DFT results

At the r2SCAN level, Hf<sub>4</sub>Zr<sub>4</sub>C<sub>7</sub>N [Cm, monoclinic] shows a lattice constant a of 5.714 Å, a lattice constant b of 3.299 Å and a lattice constant c of 21.61 Å.
At the r2SCAN + SOC level, Zn<sub>3</sub>Te<sub>2</sub>Se [Cc, monoclinic] shows a undoped Seebeck coefficient (best conducting, 900 K) of -496 μV/K, a undoped Seebeck coefficient (second, 900 K) of -588 μV/K and a undoped Seebeck coefficient (third, 900 K) of -604 μV/K.
At the r2SCAN+rVV10 level, C<sub>6</sub>H<sub>8</sub>CoO<sub>4</sub> [C2/c, monoclinic] shows a nearest neighbours (H–C) of 1.09 Å, a nearest neighbours (C–O) of 1.25 Å and a nearest neighbours (Co–O) of 2.02 Å.
At the r2SCAN shifted to the HSE06 gap level, Lu<sub>3</sub>TaO<sub>7</sub> [P-1, triclinic] shows a refractive index at 589 nm (at 27° from c) of 2.03, a refractive index at 589 nm (at 39° from a) of 2.04 and a refractive index at 589 nm (at 26° from b) of 2.09.
At the r2SCAN level, margarite-2M1 (CaAl<sub>4</sub>Si<sub>2</sub>O<sub>10</sub>(OH)<sub>2</sub>) shows a bulk modulus of 112 GPa.
According to r2SCAN, La<sub>4</sub>MgAg<sub>5</sub> [P4/mmm, tetragonal] has a width of hyperbolic range of 0.00 eV and a mean interband ε2 from 800 to 2500 nm of 28.
At the HSE06 level, vacancy-assisted diffusion of substitutional Zr on Ga sites in β-Ga<sub>2</sub>O<sub>3</sub> (q = -2) (remark: r2SCAN's barrier changed by -0.36 eV from the smaller supercell to the larger, so it may not be converged in the cell's size) shows a migration barrier (along [0 1 0]) of 2.28 eV and a top of the highest hop in which the guest moves of 2.28 eV.
At the r2SCAN+rVV10 level, Tc(HF<sub>2</sub>)F<sub>4</sub> [P-1, triclinic] shows a formation energy of -2.12 eV per atom.
According to r2SCAN shifted to the HSE06 gap, Li<sub>2</sub>PbO<sub>3</sub> [C2/c, monoclinic] has an onset of direct absorption at 1 per μm of 3.26 eV, a calculated onset above band gap of 0.27 eV, an onset of direct absorption at 10 per μm of 3.78 eV, a direct absorption at 589 nm of 0.00 per μm and an efficiency of an ideal solar cell 0.5 μm thick by direct absorption of 2.2 %.
At the r2SCAN + SOC level, conduction-band electrons in ordered Ga<sub>0.5</sub>Al<sub>0.5</sub>Sb<sub>0.5</sub>As<sub>0.5</sub> [R3m, rhombohedral] (remark: The undoped crystal's own electrons and holes change the coefficient by 10 μV/K or more up to 10¹⁹ per cm³ at 300 K, up to 10¹⁹ at 600 K and up to 10¹⁹ at 900 K, and the second set's often at heavier doping and lower temperature too. Those values hang on the gap, and on giving electrons and holes the same relaxation time. r2SCAN usually makes a gap too narrow. HSE06 gives these bands a gap of 0.04 eV; Its coefficient falls faster with doping than any band allows, so the sums have failed) shows a highest power factor over relaxation time (300 K) of 2.0 ×10¹⁰ W/(m K² s), a highest power factor over relaxation time (600 K) of 5.7 ×10¹⁰ W/(m K² s) and a highest power factor over relaxation time (900 K) of 13 ×10¹⁰ W/(m K² s).
According to r2SCAN+rVV10, C<sub>14</sub>H<sub>14</sub>Mn<sub>2</sub>N<sub>2</sub>O<sub>16</sub>P<sub>2</sub> [P-1, triclinic] has an energy above hull of 143 meV/atom, a cohesive energy of 5.14 eV/atom and a density of 2.17 g/cm³.
At the HSE06 + SOC level, holes in LaY2In3Te6 [C2/m] shows a Seebeck coefficient at 300 K (doping 1e+18 per cm³) of 256 μV/K, a Seebeck coefficient at 300 K (doping 1e+19 per cm³) of 97 μV/K and a Seebeck coefficient at 300 K (doping 1e+20 per cm³) of 26 μV/K.
According to r2SCAN, WFe<sub>2</sub>Be [Fm-3m, cubic] has a magnetic moment of 0.00 μB per atom.
At the HSE06 level, ordered ZnTe<sub>0.8</sub>Se<sub>0.2</sub>(10-10) surface [P3m1, trigonal] (Zn<sub>5</sub>Te<sub>3</sub>Se<sub>2</sub> termination above Zn<sub>5</sub>Te<sub>5</sub>, from the bulk band edges) shows a surface ionization energy of 5.52 eV.
At the PBEsol + SOC level, MgPd<sub>6</sub>Bi [P4/mmm, tetragonal] shows a plasma energy (a) of 3.6 eV and a plasma energy (c) of 3.4 eV.
At the HSE06 level, YSc2In2N5 [Cm] (+4.5% biaxial strain in the (001) plane, other dimensions held) shows a calculated band gap of 2.25 eV.